{"compound": "MgCdZn2Te4", "space_group": "Pm", "method": "MACE-MPA-0+D3(BJ) (machine-learned potential)", "cell volume V [Å³]": 251.0, "number of formula units Z": 1}